DFT results

Task: estimate the DFT-LDA result for MoTa<sub>3</sub> (Immm).
Answer: density of states within about 0.2 eV of the Fermi level 0.933 states/eV per atom and mean Fermi velocity 4.923 10⁵ m/s

Q: What does r2SCAN meta-GGA give for FePd<sub>2</sub>Y<sub>6</sub> (P2<sub>1</sub>/c)?
A: The magnetic moment is 0.00 μB/atom.

Task: estimate the r2SCAN meta-GGA result for Cu at the Pd position (12-fold site) in Pd<sub>5</sub>SiY (P4/mmm) (site fraction 1/20).
Answer: lattice constant a 4.022 Å, lattice constant c 7.030 Å, mean distance from the doped site to its 12 nearest neighbours 2.876 Å and change in volume per atom -0.387 %

Q: What does r²SCAN+rVV10 give for GeTa<sub>2</sub>Te<sub>6</sub> (P-1)?
A: The volume is 29.1 Å³/atom.

Q: What does r2SCAN meta-GGA give for bismuth orthovanadate (Pnna)?
A: The electron effective mass is 2.90 m_e.

Q: What does r2SCAN meta-GGA give for AgF<sub>6</sub>Sn (P-1)?
A: The mean phonon frequency (Ag) is 147 cm-1, the mean phonon frequency (Sn) is 212 cm-1 and the mean phonon frequency (F) is 289 cm-1.

Q: What does r2SCAN meta-GGA give for a (110) slab of Cr<sub>3</sub>NNb<sub>3</sub> (Fd-3m) (a half layer of Cr termination above Nb<sub>2</sub>Cr<sub>3</sub>N)?
A: The work function is 3.86 eV.

Q: What does HSE06 hybrid DFT give for Se<sub>4</sub>Tl<sub>3</sub>V (I-43m)?
A: The electronic permittivity is 8.28, the refractive index is 2.88, the birefringence is 0.000, the reflectance below the gap is 0.234 and the electronic polarisability is 39.0 Å³ per formula unit.

Q: What does r2SCAN meta-GGA give for Ti6NbZn5 (Cmmm)?
A: The field gradient Vzz (Nb) is 0.84 ×10²¹ V/m², the field gradient's asymmetry (Nb) is 0.99, the quadrupole coupling size (Nb) is 6.53 MHz and the highest NQR line (Nb) is 0.998 MHz.

Q: What does HSE12s give for CoPd<sub>2</sub> (C2/m) (ferromagnetic (010) planes stacked antiferromagnetically) (remark: doubtful: it includes the strain energy of another functional's geometry)?
A: The energy relative to the ferromagnetic start is -174.7 meV per Co atom.

Q: What does r2SCAN meta-GGA give for In<sub>5</sub>S<sub>8</sub> (F-43m)?
A: The plasma frequency is 1.01 eV, the rms Fermi velocity is 1.30 ×10⁵ m/s, the resistivity times mean free path is 68.8 ×10⁻¹⁶ Ω m² and the spin polarisation of current is -100 %.

Q: What does r²SCAN with HSE06 band edges give for a Sn interstitial in cubic stannic oxide (Pa-3)?
A: The unpaired electrons (charge +4) is 0.00, the unpaired electrons (charge +3) is 1 and the unpaired electrons (charge +2) is 0.00.

Q: What does r2SCAN meta-GGA give for CuHfNi (I4mm)?
A: The lowest optical phonon at the zone centre (negative if imaginary) is 168.4 cm⁻¹.

Q: What does r2SCAN meta-GGA give for Ge<sub>2</sub>O<sub>8</sub>ScTa (I-4m2)?
A: The static dielectric constant is 16.2.

Q: What does HSE06 hybrid DFT give for CoNi<sub>2</sub>NpO<sub>8</sub> (Cmmm)?
A: The sizes of the largest moments within atomic spheres (Ni) is 1.78 μB, the sizes of the largest moments within atomic spheres (O) is 0.74 μB and the sizes of the largest moments within atomic spheres (Co) is 0.21 μB.

Task: estimate the r2SCAN meta-GGA result for BaSc2O(BO3)2 (R32).
Answer: energy above hull 137 meV/atom, cohesive energy 6.70 eV/atom and density 2.82 g/cm³

Q: What does r2SCAN meta-GGA give for a random alloy of CuAlS1.25Se0.75 (I-42d)?
A: The mean nearest neighbour distances (Cu–S) is 2.31 Å, the mean nearest neighbour distances (Cu–Se) is 2.43 Å, the mean nearest neighbour distances (Al–S) is 2.28 Å and the mean nearest neighbour distances (Al–Se) is 2.38 Å.

Task: estimate the r2SCAN meta-GGA result for Al<sub>4</sub>In<sub>2</sub>O<sub>9</sub> (P-3c1).
Answer: formation energy -2.74 eV/atom

Task: estimate the r²SCAN+rVV10 result for orthorhombic Y<sub>3</sub>TaO<sub>7</sub>(110) grown on tetragonal ZnCN<sub>2</sub>(110).
Answer: work of separation 1.08 J/m², shortest distance across 1.92 Å and interface dipole -1.12 eV

Q: What does r²SCAN+rVV10 shifted to the HSE06 gap give for C<sub>17</sub>H<sub>12</sub>FN<sub>3</sub>OS<sub>2</sub> (P-1)?
A: The refractive index at long wavelengths is 1.88, the electronic permittivity is 3.54, the refractive index at 589 nm is 1.95, the birefringence at long wavelengths is 0.286, the birefringence at 589 nm is 0.348 and the Abbe number is 17.

Q: What does PBEsol on HSE06 bands+SOC give for hawleyite (cadmium(II) sulfide) (uniaxially strained by -1.5% along [111])?
A: The electron mobility at 300 K (mean over directions) is 420.6 cm²/(V s), the electron mobility at 300 K (along the stress) is 408.5 cm²/(V s), the electron mobility at 300 K (across the stress, on average) is 426.6 cm²/(V s), the hole mobility at 300 K (mean over directions) is 38.18 cm²/(V s), the hole mobility at 300 K (along the stress) is 71.21 cm²/(V s) and the hole mobility at 300 K (across the stress, on average) is 21.67 cm²/(V s).
Experimentally, unstrained CdS (P63mc) has a hole mobility of 0.005 m²/(V s) (300 K, pure). Experimentally, unstrained CdS (sphalerite, F-43m) has an electron mobility of 20 cm²/(V s).

Task: estimate the r2SCAN meta-GGA result for Ge<sub>5</sub>Ni<sub>3</sub>Pr<sub>2</sub> (Ibam) (remark: metallic, and in good metals electrons carry most of the heat).
Answer: electronic thermal conductivity by Wiedemann Franz at 300 K 24 W/(m K), bulk over shear modulus 1.83, longitudinal sound speed 4.98 km/s, transverse sound speed 2.80 km/s, mean sound speed 3.11 km/s, Debye temperature 359 K and minimum lattice thermal conductivity 0.88 W/(m K)

Q: What does r²SCAN+rVV10 give for AsLa<sub>4</sub>NP<sub>2</sub> (Cmcm) (remark: has imaginary modes; without LO-TO splitting)?
A: The highest zone-center phonon is 466 cm-1.

Q: What does r²SCAN+rVV10 with HSE06 band edges give for a cubic KI(110)/tetragonal CuInS<sub>2</sub>(101) heterostructure?
A: The valence offset (film less substrate) is -1.56 eV and the conduction offset (film less substrate) is 1.96 eV.

Task: estimate the r²SCAN with HSE06 band edges result for N at the O position in BNa<sub>2</sub>O<sub>3</sub>Rb (Pmmn) (Wyckoff position 4f (0.54, 0.25, 0.66), growth conditions most favorable for the defect) (remark: further charges may be stable).
Answer: formation energy with Fermi level at valence band top (charge 0) 1.41 eV and formation energy with Fermi level at valence band top (charge -1) 4.56 eV

Q: What does r²SCAN+SOC give for mobile electrons in CuSSrTe<sub>2</sub>Y (Cmcm) (remark: The undoped crystal's own electrons and holes change the coefficient by 10 μV/K or more up to 10¹⁸ per cm³ at 900 K, and the second set's often at heavier doping and lower temperature too. Those values hang on the gap, and on giving electrons and holes the same relaxation time. r2SCAN usually makes a gap too narrow. HSE06 gives these bands a gap of 1.04 eV)?
A: The Seebeck coefficient at 300 K (doping 1e+18 per cm³) is -404 μV/K, the Seebeck coefficient at 300 K (doping 1e+19 per cm³) is -213 μV/K and the Seebeck coefficient at 300 K (doping 1e+20 per cm³) is -69 μV/K.

Task: estimate the r²SCAN+rVV10 result for La<sub>2</sub>PdS<sub>5</sub> (Pnma).
Answer: formation energy -1.70 eV/atom

Task: estimate the r²SCAN+rVV10 result for Y4GeTe3 (Cmmm).
Answer: absorption of a small sphere in water (400 to 700 nm) 15 μm²/μm³ and absorption of a small sphere in water (700 to 1350 nm) 14 μm²/μm³

Task: estimate the r2SCAN meta-GGA result for Cd<sub>2</sub>PdY<sub>3</sub> (P4/mmm).
Answer: reflectance at 589 nm 45.17 %, refractive index at 589 nm 2.293, extinction coefficient at 589 nm 2.425, refractive index at 193 nm 1.127 and extinction coefficient at 193 nm 2.033

Task: estimate the r2SCAN meta-GGA result for Co<sub>2</sub>Fe<sub>3</sub>Rh<sub>3</sub> (Cmmm).
Answer: calculated band gap 0.00 eV

Q: What does r2SCAN meta-GGA give for MgO<sub>4</sub>Te (P2/c)?
A: The electron Frohlich coupling is 1.50, the electron polaron binding is 114 meV, the electron polaron mass is 0.52 m_e, the hole Frohlich coupling is 5.40, the hole polaron binding is 440 meV and the mean longitudinal polar phonon is 75 meV.

Task: estimate the r²SCAN+D3(BJ) result for HfSe<sub>4</sub>Zr (P2/m).
Answer: calculated band gap 0.67 eV